First-principles data

Crystal & Theory & Remark & Diffuson thermal conductivity (Allen-Feldman) at 300 K [W m⁻¹ K⁻¹] & Heat diffusivity at 300 K [mm²/s] \\
\hline
a-(SnO$_2$)$_{0.6}$(MgO)$_{0.24}$(GeO$_2$)$_{0.16}$ & r2SCAN+rVV10 & a learned potential made the glass; this method failed its lab check; its conductivities tend to be low & 0.824 & 0.333 \\